## K3HgF6 (space group P21/c)
HSE results
maximum absolute site-projected moment within Hg spheres: 0.37 μB
maximum absolute site-projected moment within F spheres: 0.17 μB

## RbAgMnCl5 (space group C2/c)
HSE results
maximum absolute site-projected moment within Mn spheres: 4.31 μB
maximum absolute site-projected moment within Ag spheres: 0.35 μB
maximum absolute site-projected moment within Cl spheres: 0.10 μB

## K4U3PuO12 (space group Im-3m)
HSE results
maximum absolute site-projected moment within Pu spheres: 2.90 μB
maximum absolute site-projected moment within U spheres: 0.91 μB

## BaCrF5 (space group C2/c)
HSE results
maximum absolute site-projected moment within Cr spheres: 2.40 μB